DFT results

At the LDA level, AsBaMg2Sb (C2/m) shows a volume of the unit cell of 561.6 Å³ and a number of atoms in the cell of 20.
According to PET-MAD-S 1.6 (machine-learned potential), CdHf2Zn (P4/mmm) (remark: doubtful: it relaxed to a cell whose proportions differ from the given one's by over 8%) has a volume of the unit cell of 76.45 Å³ and a number of formula units Z of 1.
According to r²SCAN, YTa2N4 (Cmcm) has a volume of the unit cell (Z = 4) of 327.0 Å³ and a volume per atom of 11.68 Å³.
According to PET-OMAD-S (machine-learned potential), NaTaN2 (R-3m) has a volume of the unit cell (hexagonal axes, Z = 3) of 142.2 Å³.
At the r²SCAN level, NaSe2Ta (P63/mmc) shows a volume of the unit cell of 161.4 Å³, a number of formula units Z of 2 and a volume per atom of 20.18 Å³.
According to r²SCAN+rVV10, HfS6Zr2 (C2/m) has a volume of the unit cell (Z = 2) of 408.4 Å³.
At the vdW-DF level, ReS3SeSn (P3m1) shows a volume of the unit cell of 142.1 Å³, a number of atoms in the cell of 6 and a volume per atom of 23.69 Å³.
At the r²SCAN level, YbSi3 (I4/mmm) shows a volume of the unit cell of 544.3 Å³, a number of atoms in the cell of 32 and a volume per atom of 17.01 Å³.
At the SevenNet-0 (machine-learned potential) level, vanadium hemicarbide (Fd-3m) shows a volume of the unit cell of 524.3 Å³ and a number of atoms in the cell of 48.
According to RPBE, AsCd2Cl (P3m1) (remark: doubtful: it relaxed to a cell whose proportions differ from the given one's by over 8%) has a volume of the unit cell (Z = 1) of 149.4 Å³.
At the GGA-PBEsol level, Se3Te (P4/mmm) shows a volume of the unit cell of 95.99 Å³ and a number of atoms in the cell of 4.
According to PET-MAD-S 1.6 (machine-learned potential), H6Mg2Ru (Fm-3m) has a volume of the unit cell of 287.3 Å³ and a number of formula units Z of 4.